DFT results

formula & space group & functional & result \\
\hline
tetragonal CrZn & P4/nmm & GGA-PBEsol & DOS near E$_F$ (about ±0.2 eV) 0.743 states/eV per atom; average electron speed at the Fermi level 2.639 10⁵ m/s \\
trigonal PtAl$_2$V$_2$Te$_7$ & P-3m1 & r²SCAN+rVV10 & highest magnetic moment on any atom 2.56 Bohr magnetons; μ$_{0M}$ 0.00 T; E(lowest non-FM order) − E(FM) -44 meV per magnetic atom \\